crystal & space group & system & method & remark & result \\
\hline
Bi$_{3}$LaBa$_{4}$O$_{12}$ & Im$\bar{3}$m & - & r2SCAN & - & plasma frequency 1.74 eV; rms electron group velocity at E$_{F}$ 3.38 ×10⁵ m/s; interconnect figure of merit ρλ 56.3 ×10⁻¹⁶ Ω m² \\
Lu2PtC & R-3m & - & r2SCAN+rVV10 & - & ρ 13.00 g/cc; energy relative to competing phases 151 meV/atom; cohesive energy 6.55 eV per atom; density of states at the Fermi level 0.02 per eV per atom \\
Fe$_{3}$N$_{2}$ & I4/mmm & spin-paired calculation & PBEsol & - & density of states within about 0.4 eV of the Fermi energy 1.551 states/eV per atom; ΔE relative to the FM-initialized calculation 175.1 meV per Fe atom \\
PaCeBa$_{2}$O$_{6}$ & Fm$\bar{3}$m & - & r2SCAN & - & depth of the other spin channel's band edge below the valence band maximum 3.65 eV; conduction band edge splitting ΔE$_{c}$ between spin channels 0.06 eV \\
ThPb$_{2}$Ba$_{3}$O$_{9}$ & P$\bar{3}$m1 & - & r2SCAN & - & E$_{hull}$ 36 meV/atom; cohesive energy 5.36 eV per atom; ρ 7.89 g/cc; formation energy with SOC -2.447 eV per atom \\
CoSr$_{2}$O$_{4}$ & Cmce & - & r2SCAN+U & - & main component V$_{zz}$ of the EFG tensor at Sr -1.18 ×10²¹ V/m²; EFG asymmetry parameter η at the Sr site 0.00; size of the Sr NMR quadrupolar coupling C$_{Q}$ 8.73 MHz; highest Sr NQR frequency 1.45 MHz; main component V$_{zz}$ of the EFG tensor at Co 9.51 ×10²¹ V/m²; EFG asymmetry parameter η at the Co site 0.35 \\
CoFeScB$_{2}$ & I$\bar{4}$m2 & - & r2SCAN & - & main component V$_{zz}$ of the EFG tensor at Sc -2.46 ×10²¹ V/m²; EFG asymmetry parameter η at the Sc site 0.00; size of the Sc NMR quadrupolar coupling C$_{Q}$ 13.1 MHz; highest Sc NQR frequency 2.81 MHz; main component V$_{zz}$ of the EFG tensor at Fe -0.99 ×10²¹ V/m²; EFG asymmetry parameter η at the Fe site 0.00 \\
In$_{3}$Pd$_{2}$Rh & P4/mmm & - & PET-MAD-S 1.6 (machine-learned potential) & - & lowest zone-centre optic mode frequency (negative when imaginary) 69.33 cm-1 \\
InY$_{3}$N(100) slab & Pm$\bar{3}$m & terminated by Y$_{2}$N over YIn and, on the other side, terminated by YIn over Y$_{2}$N & r2SCAN & - & mean surface excess energy per unit area 1.17 J/m²; isotropic part of the mean tensile surface stress 1.8 N/m \\
Bi & Im-3m & - & r2SCAN+rVV10 & - & average QTAIM atomic volume of Bi 30.6 Å^3 \\
Sn$_{2}$CaSrTe$_{4}$ & P2/m & - & r2SCAN & - & average distance from Te to its 6 nearest neighbors 3.247 angstrom \\
Y$_{4}$CN(011) slab & Imma & terminated by half a layer of C over 3 Y & r2SCAN & - & outward relaxation of surface C atoms relative to the slab center -0.51 angstrom \\
ZnSrSi & P$\bar{6}$m2 & - & r2SCAN & - & minimum zinc–silicon bond distance d$_{min}$ 2.44 angstrom; minimum strontium–zinc bond distance d$_{min}$ 3.37 angstrom \\
ordered Al$_{0.5}$In$_{0.5}$S & R3m & - & r2SCAN & - & computed band gap E$_{g}$ 0.19 eV \\
ZnCu$_{2}$Cl$_{4}$ & P$\bar{4}$2m & - & PBEsol0 & - & computed minimum direct band gap 3.758 eV \\
AlLaSr$_{2}$O$_{5}$ & P2$_{1}$/c & - & r2SCAN+U, at the ground state's structure & - & estimated E$_{C}$ − E_5d(Ce³⁺) 0.61 eV \\
GaRu$_{3}$Sc$_{4}$ & R$\bar{3}$m & - & r2SCAN & - & elastic stiffness C11 201 GPa; elastic stiffness C12 110 GPa; elastic stiffness C13 93.8 GPa; elastic stiffness C33 218 GPa; elastic stiffness C44 57.2 GPa; elastic stiffness C14 -10.6 GPa \\
BaCuZn2 & R-3m & - & PBEsol & - & density of states within about 0.2 eV of the Fermi energy 0.670 states/eV per atom; mean Fermi speed 5.078 10⁵ m/s; total-energy difference E − E_Cmcm 15.72 meV/atom \\
crystalline HfNbN$_{2}$/HfO$_{2}$ gate stack, with 4.5 interfacial O atoms per nm² & - & - & r2SCAN & a learned potential made the glass & vacuum work function of the separated metal slab 5.670 eV \\
Zn$_{2}$Ba$_{2}$F$_{9}$ & Pnma & point defect Vac$_{\mathrm{F}}$ (q = 0), 4c site (0.19, 0.25, 0.73), under F-rich conditions & r2SCAN & - & unrelaxed defect formation energy 1.46 eV; total moment difference (final − initial) -1 μB \\
AuAg$_{2}$GeSe$_{4}$ & I$\bar{4}$ & - & r2SCAN+rVV10 & - & reflectivity for light of wavelength 450 nm 23 %; reflectivity for light of wavelength 550 nm 21 %; reflectivity for light of wavelength 633 nm 24 %; reflectivity for light of wavelength 650 nm 26 % \\
Tl$_{3}$BO$_{3}$ & P6$_{3}$/m & - & r2SCAN & - & electron band mass 0.39 m0 \\
Fd-3m Si(100) on P42/mnm MnO2(100) & - & - & r2SCAN+rVV10 with HSE06 band edges & - & valence-band offset (Si minus MnO$_{2}$) 1.50 eV; conduction-band offset (Si minus MnO$_{2}$) 0.844 eV \\
SmOI & P4/nmm & - & r2SCAN+rVV10 & 4f levels left out & E$_{hull}$ 0.0 meV/atom; ρ 6.60 g/cc; formation energy with SOC -3.014 eV per atom \\